Computed values

r²SCAN predicts that BaMgZn (space group P21/c) has an interband imaginary permittivity ε″ at 0.5 eV of 92, an interband imaginary permittivity ε″ at 0.75 eV of 57, an interband imaginary permittivity ε″ at 1 eV of 41, an interband imaginary permittivity ε″ at 1.25 eV of 27, an interband imaginary permittivity ε″ at 1.5 eV of 20 and an interband imaginary permittivity ε″ at 2 eV of 11.